Calculations on Zr2Ir3Si5 in Ibam with r2SCAN yield an energy above hull (E_hull) of 4 meV per atom, a cohesive energy Ec of 6.51 eV atom⁻¹, a DOS at the Fermi level of 0.23 per eV per atom, a band value of the electronic specific heat coefficient of 5.3 mJ/(mol K²), a mass density of 9.52 g/cm^3 and a DFT+SOC formation energy of -0.894 eV atom⁻¹.